1. KLiY2Se4 in Cmcm: r2SCAN+rVV10 electrons per atom (filled shells, K 3p) 6.0, band centre from the valence band top (filled shells, K 3p) -12.84 eV, electrons per atom (filled shells, Y 4d) 1.8, electrons per atom (filled shells, Se 4p) 4.9, band centre from the valence band top (filled shells, Se 4p) -1.63 eV
2. Ag1 Cd1 Rb1 Te2 in I-4m2: r2SCAN+rVV10 electrons per atom (filled shells, Rb 4p) 6.0, band centre from the valence band top (filled shells, Rb 4p) -11.52 eV, electrons per atom (filled shells, Ag 4d) 9.9, band centre from the valence band top (filled shells, Ag 4d) -3.92 eV, electrons per atom (filled shells, Cd 4d) 10, band centre from the valence band top (filled shells, Cd 4d) -8.71 eV
3. B4 K1 Pt4 in I4/m: r2SCAN meta-GGA electrons per atom (filled shells, K 3p) 6.0, band centre from the Fermi level (filled shells, K 3p) -13.95 eV, electrons per atom (filled shells, Pt 5d) 8.7, band centre from the Fermi level (filled shells, Pt 5d) -4.51 eV, electrons per atom (filled shells, B 2p) 2.5, band centre from the Fermi level (filled shells, B 2p) -5.00 eV
4. La3NS3 in Pnma: r2SCAN meta-GGA electrons per atom (filled shells, S 3p) 4.7, band centre from the valence band top (filled shells, S 3p) -1.89 eV
5. Br3 Ge1 La6 Si2 in C2/m: r2SCAN+rVV10 electrons per atom (filled shells, Ge 4p) 3.0, band centre from the Fermi level (filled shells, Ge 4p) -1.53 eV, electrons per atom (filled shells, Si 3p) 3.0, band centre from the Fermi level (filled shells, Si 3p) -1.53 eV, electrons per atom (filled shells, Br 4p) 5.2, band centre from the Fermi level (filled shells, Br 4p) -6.14 eV
6. Cr2 Ge1 Rh5 in Pbam: r2SCAN meta-GGA electrons per atom (filled shells, Cr 3d) 4.8, band centre from the Fermi level (filled shells, Cr 3d) -2.27 eV, electrons per atom (filled shells, Rh 4d) 8.3, band centre from the Fermi level (filled shells, Rh 4d) -2.98 eV, electrons per atom (filled shells, Ge 4s) 1.3, band centre from the Fermi level (filled shells, Ge 4s) -9.86 eV
7. Al1 Au3 Ba1 Ga1 in Cmcm: r2SCAN meta-GGA electrons per atom (filled shells, Ba 5p) 6.0, band centre from the Fermi level (filled shells, Ba 5p) -14.29 eV, electrons per atom (filled shells, Au 5d) 9.7, band centre from the Fermi level (filled shells, Au 5d) -4.99 eV, electrons per atom (filled shells, Ga 4s) 1.5, band centre from the Fermi level (filled shells, Ga 4s) -6.58 eV
8. BaSr2Sn3O9 in C2: r2SCAN meta-GGA electrons per atom (filled shells, Ba 5p) 5.9, band centre from the valence band top (filled shells, Ba 5p) -10.00 eV, electrons per atom (filled shells, Sn 5s) 0.6, band centre from the valence band top (filled shells, Sn 5s) -6.58 eV, electrons per atom (filled shells, Sn 5p) 0.9, band centre from the valence band top (filled shells, Sn 5p) -3.74 eV
9. Mg6 Pt2 Sn1 in Immm: r2SCAN meta-GGA electrons per atom (filled shells, Pt 5d) 9.5, band centre from the Fermi level (filled shells, Pt 5d) -3.52 eV, electrons per atom (filled shells, Sn 5s) 1.7, band centre from the Fermi level (filled shells, Sn 5s) -7.83 eV, electrons per atom (filled shells, Sn 5p) 4.0, band centre from the Fermi level (filled shells, Sn 5p) -3.00 eV
10. As4 Ni3 Pd1 Zr3 in Pm: r2SCAN meta-GGA electrons per atom (filled shells, Zr 4d) 3.1, band centre from the Fermi level (filled shells, Zr 4d) -3.04 eV, electrons per atom (filled shells, Ni 3d) 8.9, band centre from the Fermi level (filled shells, Ni 3d) -2.21 eV, electrons per atom (filled shells, Pd 4d) 9.2, band centre from the Fermi level (filled shells, Pd 4d) -3.75 eV
11. ThRe4P2 in Cmmm: r2SCAN meta-GGA electrons per atom (filled shells, Th 6d) 2.8, band centre from the Fermi level (filled shells, Th 6d) -3.82 eV, electrons per atom (filled shells, Th 5f) 0.7, band centre from the Fermi level (filled shells, Th 5f) -2.13 eV, electrons per atom (filled shells, Re 5d) 5.9, band centre from the Fermi level (filled shells, Re 5d) -3.41 eV
12. Cu1 Mn1 Pt6 in Fm-3m: r2SCAN meta-GGA electrons per atom (filled shells, Mn 3d) 5.5, band centre from the Fermi level (filled shells, Mn 3d) -3.03 eV, electrons per atom (filled shells, Pt 5d) 9.0, band centre from the Fermi level (filled shells, Pt 5d) -3.48 eV, electrons per atom (filled shells, Cu 3d) 9.7, band centre from the Fermi level (filled shells, Cu 3d) -2.22 eV
13. Al1 Co2 Fe2 Ga1 Ti2 in P-4m2: r2SCAN meta-GGA electrons per atom (filled shells, Ga 4s) 1.2, band centre from the valence band top (filled shells, Ga 4s) -7.73 eV, electrons per atom (filled shells, Ga 4p) 2.7, band centre from the valence band top (filled shells, Ga 4p) -3.64 eV, electrons per atom (filled shells, Al 3p) 2.6, band centre from the valence band top (filled shells, Al 3p) -3.48 eV
14. TiSnGeO6 in P-31c: r2SCAN meta-GGA electrons per atom (filled shells, Ge 4s) 0.6, band centre from the valence band top (filled shells, Ge 4s) -7.55 eV, electrons per atom (filled shells, Ge 4p) 0.9, band centre from the valence band top (filled shells, Ge 4p) -4.58 eV, electrons per atom (filled shells, O 2p) 5.0, band centre from the valence band top (filled shells, O 2p) -2.51 eV
15. GdTiGe in P4/nmm: r2SCAN meta-GGA electrons per atom (filled shells, Gd 5d) 2.2, band centre from the Fermi level (filled shells, Gd 5d) -1.73 eV, electrons per atom (filled shells, Gd 4f) 7.0, band centre from the Fermi level (filled shells, Gd 4f) -5.12 eV, electrons per atom (filled shells, Ti 3d) 2.8, band centre from the Fermi level (filled shells, Ti 3d) -1.29 eV
16. Na1 P2 S6 Yb1 in P-1: r2SCAN+rVV10 electrons per atom (filled shells, Yb 5d) 1.5, electrons per atom (filled shells, Yb 4f) 13.5, band centre from the Fermi level (filled shells, Yb 4f) -0.43 eV, electrons per atom (filled shells, P 3p) 2.9, electrons per atom (filled shells, S 3p) 4.5, band centre from the Fermi level (filled shells, S 3p) -4.20 eV
17. O9 Si3 Sr1 Ti1 in P-6c2: r2SCAN meta-GGA electrons per atom (filled shells, Ti 3d) 1.9, band centre from the valence band top (filled shells, Ti 3d) -3.38 eV, electrons per atom (filled shells, Si 3p) 0.9, band centre from the valence band top (filled shells, Si 3p) -4.43 eV, electrons per atom (filled shells, O 2p) 5.1, band centre from the valence band top (filled shells, O 2p) -2.64 eV
18. Nb1 O6 Pa1 Sr1 in P-31c: r2SCAN meta-GGA electrons per atom (filled shells, Pa 6d) 1.6, band centre from the valence band top (filled shells, Pa 6d) -2.95 eV, electrons per atom (filled shells, Pa 5f) 1.5, band centre from the valence band top (filled shells, Pa 5f) -1.44 eV, electrons per atom (filled shells, Nb 4d) 2.5, band centre from the valence band top (filled shells, Nb 4d) -3.27 eV
19. elpasolite-type (NH4)2NaCrF6: r2SCAN+U electrons per atom (filled shells, F 2p) 5.7, band centre from the valence band top (filled shells, F 2p) -3.35 eV
20. B4 Pt4 Sr1 in I4/m: r2SCAN meta-GGA electrons per atom (filled shells, Pt 5d) 8.8, band centre from the Fermi level (filled shells, Pt 5d) -4.76 eV, electrons per atom (filled shells, B 2p) 2.5, band centre from the Fermi level (filled shells, B 2p) -5.07 eV
21. C7H7ClO2S in P21/c: r2SCAN+rVV10 electrons per atom (filled shells, S 3p) 3.7, band centre from the valence band top (filled shells, S 3p) -3.45 eV, electrons per atom (filled shells, Cl 3p) 5.1, band centre from the valence band top (filled shells, Cl 3p) -3.16 eV
22. Fe1 Li2 O14 P4 V1 in P1: r2SCAN+U electrons per atom (filled shells, O 2p) 5.1, band centre from the valence band top (filled shells, O 2p) -4.49 eV
23. In1 Li2 Pd1 in F-43m: r2SCAN meta-GGA electrons per atom (filled shells, Pd 4d) 9.5, band centre from the Fermi level (filled shells, Pd 4d) -2.96 eV, electrons per atom (filled shells, In 5s) 1.3, band centre from the Fermi level (filled shells, In 5s) -5.76 eV, electrons per atom (filled shells, In 5p) 2.5, band centre from the Fermi level (filled shells, In 5p) -2.20 eV
24. C1 Mn1 Sc2 Zn1 in P4/mmm: r2SCAN meta-GGA electrons per atom (filled shells, Sc 3d) 2.0, band centre from the Fermi level (filled shells, Sc 3d) -2.01 eV, electrons per atom (filled shells, Mn 3d) 5.6, band centre from the Fermi level (filled shells, Mn 3d) -2.95 eV, electrons per atom (filled shells, Zn 3d) 9.9, band centre from the Fermi level (filled shells, Zn 3d) -7.05 eV
25. Ga3 Ni1 Pd4 Sr2 in P-4m2: r2SCAN meta-GGA electrons per atom (filled shells, Ni 3d) 9.0, band centre from the Fermi level (filled shells, Ni 3d) -1.09 eV, electrons per atom (filled shells, Pd 4d) 9.4, band centre from the Fermi level (filled shells, Pd 4d) -3.43 eV, electrons per atom (filled shells, Ga 4s) 1.4, band centre from the Fermi level (filled shells, Ga 4s) -6.58 eV
26. In1 La1 Se4 Sr2 in P2/m: r2SCAN+rVV10 electrons per atom (filled shells, La 5d) 1.7, electrons per atom (filled shells, La 4f) 0.2, band centre from the valence band top (filled shells, La 4f) -2.67 eV, electrons per atom (filled shells, In 5s) 1.9, band centre from the valence band top (filled shells, In 5s) -3.18 eV, electrons per atom (filled shells, In 5p) 1.1
27. LiRh3 in Imm2: r2SCAN meta-GGA electrons per atom (filled shells, Rh 4d) 8.2, band centre from the Fermi level (filled shells, Rh 4d) -2.65 eV
28. Al2 Cu4 Ti1 Zn1 in I41/amd: r2SCAN meta-GGA electrons per atom (filled shells, Ti 3d) 3.1, band centre from the Fermi level (filled shells, Ti 3d) -2.03 eV, electrons per atom (filled shells, Cu 3d) 9.7, band centre from the Fermi level (filled shells, Cu 3d) -3.89 eV, electrons per atom (filled shells, Zn 3d) 10, band centre from the Fermi level (filled shells, Zn 3d) -8.05 eV
29. Pd3S in I-4: r2SCAN meta-GGA electrons per atom (filled shells, Pd 4d) 9.3, band centre from the Fermi level (filled shells, Pd 4d) -2.78 eV, electrons per atom (filled shells, S 3p) 4.3, band centre from the Fermi level (filled shells, S 3p) -6.13 eV
30. C16H12HgN6O4 in P-1: r2SCAN+rVV10 electrons per atom (filled shells, Hg 5d) 9.9, band centre from the valence band top (filled shells, Hg 5d) -5.09 eV, electrons per atom (filled shells, C 2p) 2.8, band centre from the valence band top (filled shells, C 2p) -5.06 eV, electrons per atom (filled shells, O 2p) 4.5, band centre from the valence band top (filled shells, O 2p) -3.99 eV
31. NaLuGeO4 in Pnma: r2SCAN meta-GGA electrons per atom (filled shells, Lu 5d) 1.1, band centre from the valence band top (filled shells, Lu 5d) -2.46 eV, electrons per atom (filled shells, Lu 4f) 14, band centre from the valence band top (filled shells, Lu 4f) -1.37 eV, electrons per atom (filled shells, Ge 4s) 0.5, band centre from the valence band top (filled shells, Ge 4s) -6.32 eV
32. Pt2RhSi in C2/m: r2SCAN meta-GGA electrons per atom (filled shells, Pt 5d) 8.9, band centre from the Fermi level (filled shells, Pt 5d) -3.90 eV, electrons per atom (filled shells, Rh 4d) 8.3, band centre from the Fermi level (filled shells, Rh 4d) -2.90 eV, electrons per atom (filled shells, Si 3p) 2.6, band centre from the Fermi level (filled shells, Si 3p) -5.35 eV